Calculated properties

Sn₅C₄O (space group Immm) / DFT (PBEsol) / unit cell volume (20 atoms) 274.5 Å³
Ba₃Tl₂O₆ (space group I4/mmm) / MS1 / unit cell volume 412.4 Å³ / number of formula units Z 2 / volume per atom 18.74 Å³
Lu₄GeAs₃ (space group Pm3̄m) / DFT (r2SCAN) / volume of the conventional unit cell 183.5 Å³ / number of formula units Z 1
HfMn₂AsP (space group P4/nmm) / DFT (r2SCAN) (remark: doubtful: the cells may be in different spin or electronic states, so their differences needn't come from the stated change) / cell volume V 144.4 Å³ / number of atoms in the cell 10
Li2SbNbO6 (space group R-3) / PET-MAD-S 1.6 (machine-learned potential) / unit cell volume (hexagonal axes) 314.2 Å³ / number of atoms in the cell 30
CaLaSbTe (space group R3m) / DFT-LDA / cell volume (hexagonal axes) 380.6 Å³ / number of formula units Z 3
C₃₀H₃₀Dy₂N₂O₁₆ (space group P1̄) / r2SCAN+rVV10 / volume of the conventional unit cell 778.4 Å³ / number of formula units Z 1
A15 V₃Ga / optB86b-vdW / unit cell volume (8 atoms) 107.0 Å³
Ba₂ZrSnO₆ (space group Fm3̄m) / rigid-ion Morse (force field) / conventional cell volume 575.8 Å³ / number of formula units Z 4 / volume per atom 14.40 Å³
Y₂Se₂Te (space group Immm) / hybrid DFT (HSE06) / unit cell volume 321.5 Å³ / number of formula units Z 2
Bi2O2S (space group I4/mmm) / CHGNet 0.3.0 (machine-learned potential) / volume of the unit cell (10 atoms) 181.7 Å³
PbBi (space group P4/mmm) / SevenNet-l3i5 (machine-learned potential) / unit cell volume (2 atoms) 64.00 Å³
Y₂Nb₃Si₄ (space group P2₁/c) / DFT (r2SCAN) / cell volume V 324.5 Å³ / number of atoms in the cell 18 / volume per atom 18.03 Å³
Hg₂Zn₃Se₃Te₂ (space group Cm) / Stillinger-Weber (force field) / volume of the conventional unit cell 538.8 Å³ / number of formula units Z 2
La₆MgZn₅ (space group Immm) / DFT (r2SCAN) / unit cell volume (24 atoms) 650.9 Å³
Ga2Al3Sb5 (space group Cm) / PET-OMat-S (machine-learned potential) / unit cell volume 603.0 Å³ / number of formula units Z 2